First-principles data

lithium hafnium chloride (Li2HfCl6) (space group P-31m)
functional: r2SCAN+rVV10
magnetization M: 0.00 Bohr magnetons per atom

Tc-Mn-Ir compound TcMn6Ir6 (space group Immm)
functional: r²SCAN
magnetization M: 0.00 Bohr magnetons per atom

Rh-Co-Ga compound Rh2CoGa (space group Fm-3m)
functional: GGA-PBE
magnetization M: 0.74 Bohr magnetons per atom

Mn-Fe-Sn compound Mn2FeSn (space group Ama2), (100) slab, 8.6 Å thick film
functional: DFT-LDA
magnetization M: 2.25 Bohr magnetons per atom

Na2NiRuAs2 (space group P-4m2)
functional: r²SCAN
remark: the magnetic order is undecided
magnetization M: 0.13 Bohr magnetons per atom

NdTaO4 (space group P2/c)
functional: r²SCAN
remark: 4f moments left out
magnetization M: 0.00 Bohr magnetons per atom

ruthenium rhodium boride (Ru3RhB6) (space group P3m1)
functional: r²SCAN
magnetization M: 0.00 Bohr magnetons per atom

platinum ruthenium fluoride (PtRuF6) (space group R-3)
functional: r²SCAN
magnetization M: 0.00 Bohr magnetons per atom

TiGeO4 (space group Cmmm)
functional: r²SCAN
magnetization M: 0.00 Bohr magnetons per atom

magnesium gallium selenide (MgGa2Se4) (space group I-4)
functional: r2SCAN+D3
magnetization M: 0.00 Bohr magnetons per atom

Ba2AcBiO6 (space group Fm-3m)
functional: r²SCAN
magnetization M: 0.00 Bohr magnetons per atom

LaCdAs2 (space group P21/m)
functional: r2SCAN+rVV10
magnetization M: 0.00 Bohr magnetons per atom

tetragonal KN3 (space group I4/mcm)
functional: r²SCAN
magnetization M: 0.00 Bohr magnetons per atom

ThCdAsN (space group R-3m)
functional: HSE06+D3
magnetization M: 0.00 Bohr magnetons per atom

HfAs2 (space group Pnma)
functional: r²SCAN
magnetization M: 0.00 Bohr magnetons per atom

magnesium niobium oxide (MgNb2O4) (space group Pmma)
functional: r²SCAN
magnetization M: 0.00 Bohr magnetons per atom

rubidium lanthanum lutetium oxide (Rb2LaLuO4) (space group P-3m1)
functional: r2SCAN+rVV10
magnetization M: 0.00 Bohr magnetons per atom

NiGaO(AsO4) (space group C2/c)
functional: r²SCAN
magnetization M: 0.00 Bohr magnetons per atom

Ti2B2S (space group P63/mmc)
functional: r2SCAN+rVV10
magnetization M: 0.00 Bohr magnetons per atom

BaSb2Te (space group P4/mmm)
functional: GGA-PBEsol
magnetization M: 0.00 Bohr magnetons per atom

NaMnO2 (space group I41/amd)
functional: r2SCAN+U
magnetization M: 0.00 Bohr magnetons per atom

CuBO2 (space group I-42d)
functional: r²SCAN
magnetization M: 0.00 Bohr magnetons per atom

α-TiNBr
functional: HSE06+D3
magnetization M: 0.00 Bohr magnetons per atom

CaNiGeN (space group P4/nmm)
functional: r²SCAN
magnetization M: 0.00 Bohr magnetons per atom

Ba5Hf3Sb2O15 (space group R3m)
functional: r²SCAN
magnetization M: 0.00 Bohr magnetons per atom

perovskite ErGaO3
functional: GGA-PBE
remark: 4f moments left out
magnetization M: 0.00 Bohr magnetons per atom

Eu2PF2 (space group P-3m1)
functional: r²SCAN
remark: the magnetic order is undecided
magnetization M: 2.60 Bohr magnetons per atom

Heusler Ni2ZrGa (space group Fm-3m)
functional: GGA-PBE
magnetization M: 0.00 Bohr magnetons per atom

potassium lithium europium hydride (KLi2Eu2H6) (space group I4/mmm)
functional: r²SCAN
magnetization M: 1.36 Bohr magnetons per atom

Ta7B4C4 (space group Immm)
functional: r2SCAN+rVV10
magnetization M: 0.00 Bohr magnetons per atom

NaLuMo2O8 (space group I-4)
functional: r²SCAN
magnetization M: 0.00 Bohr magnetons per atom

Na3Nb3O6(BO3)2 (space group Cm)
functional: r²SCAN
magnetization M: 0.00 Bohr magnetons per atom